Computed values

With r2SCAN shifted to the HSE06 gap, we obtain for Li$_6$MgH$_8$ (#225) a long-wavelength limit of the optical refractive index n$_∞$ of 1.83, an optical permittivity ε$_{opt}$ of 3.35, an index of refraction at 589 nm of 1.89, an Abbe value of 20, a direct-transition absorption onset at α = 1 × 10⁴ cm⁻¹ of 4.73 eV and a calculated E$_{onset}$ − E$_g$ of 0.00 eV.

With r2SCAN, we obtain for LaYCo$_2$ (#26) an elastic stiffness constant C$_{44}$ of 22.8 GPa, an elastic stiffness constant C$_{55}$ of 24.6 GPa and an elastic stiffness constant C$_{66}$ of 29.5 GPa.

Calculations on ZrF$_4$·3H$_2$O (#2) with r2SCAN + spin-orbit coupling yield a spin splitting ΔE$_{VB}$ of 0.00 meV, a linear-in-k valence-band spin-splitting parameter of 0.00 eV Å, a magnitude of the conduction-band spin splitting of 0.00 meV and a coefficient α of the linear-in-k spin splitting in the conduction band of 0.00 eV Å.

Calculations on Zr$_2$Ni$_3$Si$_4$ (#64) with r2SCAN yield an elastic stiffness constant C$_{44}$ of 93.2 GPa, an elastic stiffness constant C$_{55}$ of 118 GPa and an elastic stiffness constant C$_{66}$ of 92.4 GPa.

With HSE06, we obtain for Li2Ag8Be5Ge4SiS20 (C2) a calculated SOC-corrected band gap of 2.96 eV, a theoretical density of 4.02 g/cm^3 and a decomposition energy (negative if stable) of 0 meV/atom.

With PBEsol, we obtain for Na$_3$O$_4$F (#139) a volume per atom of 12.0 Å³ per atom.

With PBEsol, we obtain for a Zn-on-Si substitution in Nb$_5$Si$_2$P (#69) (1 in 8) a substitution energy E$_{sub}$ of 1.29 eV.

With r2SCAN+U, we obtain for BaCa2CoF8 (P2/m) an electron DOS effective mass of 28 m₀, an effective density of states in the conduction band at 300 K of 3.8e+21 cm^-3, an E(next same-spin CB) − E(lowest CB) of 0.51 eV, a m$_h$* of 37 m₀, a density of states effective mass of holes of 19 m₀ and a VB effective density of states at 300 K of 2e+21 cm^-3.